Computed values

## Zn₂SnON₂ (space group I4̄m2)
HSE06 results
hole Fermi surface complexity factor (HSE06): 3.0
smallest eigenvalue of the HSE06 hole effective mass tensor: 1.19 mₑ
HSE06 hole effective mass along the heaviest direction: 1.39 mₑ
minimum vertical separation between the two highest valence bands near the VBM (HSE06): 0.00 eV
assured N_v*K* for holes (HSE06): 3.0
assured hole DOS mass m_dh calculated with the HSE06 hybrid functional: 2.58 mₑ